When Cs2PaSnTe4 (space group P2/m) is calculated with r2SCAN+rVV10, the cohesive energy is 3.76 eV per atom, the density is 5.77 g/cm^3 and the formation enthalpy with spin-orbit coupling is -1.014 eV per atom.
When NaH2I3 (space group Cmc2_1, no. 36) is calculated with r2SCAN+rVV10, the cohesive energy is 2.14 eV per atom, the density is 3.63 g/cm^3 and the formation enthalpy with spin-orbit coupling is -0.437 eV per atom.
When Zr4TaC4 (space group I4/m, no. 87) is calculated with r2SCAN, the cohesive energy is 7.66 eV per atom, the density is 7.81 g/cm^3, the formation enthalpy with spin-orbit coupling is -0.864 eV per atom and the E_coh (SOC) is 7.57 eV per atom.
We ran r2SCAN on Ti7MoN8 (space group P-43m, no. 215) and found that its cohesive energy is 6.54 eV per atom and its density of states at the Fermi energy is 0.337 per eV per atom.